| compound | space group | functional | remark | magnetic moment [μB/formula unit] |
|---|---|---|---|---|
| YCu₂As₂O₄Se₂ | C2/m | r2SCAN meta-GGA | - | 0.00 |
| Ag₂BeSiSe₄ | I-4 | r2SCAN+rVV10 | - | 0.00 |
| HgNi(CN)₂ | C2 | r2SCAN+rVV10 | - | 0.00 |
| SrLaFe₂O₆ | R32 | revTPSS | - | 6.48 |
| LaYCu₂Te₄ | P-3m1 | HSEsol | - | 0.00 |
| ErRh₂Si | Pnma | DFT (PBE) | 4f moments left out | 0.00 |
| Ca₂Fe₄B₄ON | Cmmm | r2SCAN meta-GGA | another spin order may be lower | 5.72 |
| RePt₃ | R-3m | r2SCAN meta-GGA | - | 0.00 |
| Cs₂ZrCl₆ | Fm-3m | HSEsol | - | 0.00 |
| Na₅Pt₃B | P-62m | r2SCAN meta-GGA | - | 0.00 |
| KC₂O₃F₃ | Cm | PBE0 | - | 0.00 |
| ThTe₄ | P4/mcc | rev-vdW-DF2 | - | 0.00 |
| RbNiCl₃ | Pm-3m | r2SCAN+rVV10 | - | 0.00 |
| PtIrCl₈ | C222 | r2SCAN+rVV10 | - | 0.00 |
| BaSbF5 | Pbcm | r2SCAN+rVV10 | - | 0.00 |
| chalcopyrite CuGaS₂ | - | r2SCAN+rVV10 | - | 0.00 |